## triclinic P8O17 (space group P1)
r²SCAN+D4 results
conventional cell volume (25 atoms): 335.8 Å³

## tetragonal Bi (space group I4_1/amd)
DFT (PBEsol) results
cell volume V: 129.5 Å³
number of atoms in the cell: 4
volume per atom: 32.37 Å³

## hexagonal PbTe (space group P6_3/mmc)
r²SCAN+rVV10 results
volume of the conventional unit cell (12 atoms): 413.6 Å³

## orthorhombic FrPtH2 (space group Cmcm)
DFT (PBEsol) results
unit cell volume (16 atoms): 360.0 Å³

## Ti3MoSi3Ge (space group Pm)
PET-MAD-S 1.6 (machine-learned potential) results
volume of the unit cell: 118.4 Å³
number of formula units Z: 1
volume per atom: 14.80 Å³

## Sc3ZrO (space group Cm)
DFT (r2SCAN) results
conventional cell volume: 384.0 Å³
number of formula units Z: 4

## trigonal Gd2NBr2 (space group P3m1)
r²SCAN+rVV10 results
cell volume V (Z = 1): 115.3 Å³

## Ru2CdAl3 (space group Cmmm)
DFT (r2SCAN) results
unit-cell volume: 173.9 Å³
number of formula units Z: 2

## tetragonal MnRuAs (space group P4/nmm)
DFT (r2SCAN) results
unit cell volume (Z = 2): 95.28 Å³

## Ba2AuAs (space group Fm-3m)
PBEsol+D3 results
unit cell volume (Z = 4): 469.7 Å³

## monoclinic Ga2Te3 (space group Cc)
DFT (r2SCAN) results
unit cell volume: 641.8 Å³
number of atoms in the cell: 20
volume per atom: 32.09 Å³

## orthorhombic HgAsP (space group Pna2_1)
DFT (r2SCAN) results
unit cell volume: 301.1 Å³
number of formula units Z: 4